Within r2SCAN meta-GGA, SrYPd2In4 [Amm2] is found to have a reflectance (450 nm) of 53 %, a reflectance (550 nm) of 53 %, a reflectance (633 nm) of 54 % and a reflectance (650 nm) of 54 %. Within r2SCAN meta-GGA, Zr$_{3}$Al$_{4}$C$_{6}$ [R-3m] is found to have a reflectance (450 nm) of 31 %, a reflectance (550 nm) of 26 %, a reflectance (633 nm) of 29 % and a reflectance (650 nm) of 31 %. Within r2SCAN meta-GGA, ScZrSnC [P6$_{3}$mc] is found to have a reflectance (450 nm) of 48 %, a reflectance (550 nm) of 52 %, a reflectance (633 nm) of 53 % and a reflectance (650 nm) of 52 %. Within r2SCAN meta-GGA, Nb$_{2}$AlC MAX phase [P6$_{3}$/mmc] is found to have a reflectance (450 nm) of 45 %, a reflectance (550 nm) of 42 %, a reflectance (633 nm) of 49 % and a reflectance (650 nm) of 49 %. Within r2SCAN meta-GGA, LaTaN$_{2}$ [Pnma] is found to have a reflectance (450 nm) of 34 %, a reflectance (550 nm) of 39 %, a reflectance (633 nm) of 43 % and a reflectance (650 nm) of 45 %. Within r2SCAN meta-GGA, Ca$_{2}$Cu$_{4}$Ga$_{5}$ [Immm] is found to have a reflectance (450 nm) of 57 %, a reflectance (550 nm) of 58 %, a reflectance (633 nm) of 60 % and a reflectance (650 nm) of 60 %. Within r2SCAN meta-GGA, YAg$_{2}$SnS$_{4}$ [P2/m] is found to have a reflectance (450 nm) of 26 %, a reflectance (550 nm) of 29 %, a reflectance (633 nm) of 33 % and a reflectance (650 nm) of 32 %. Within r2SCAN+rVV10, Ba2GeSb2 [C2/m] is found to have a reflectance (450 nm) of 42 %, a reflectance (550 nm) of 43 %, a reflectance (633 nm) of 43 % and a reflectance (650 nm) of 44 %.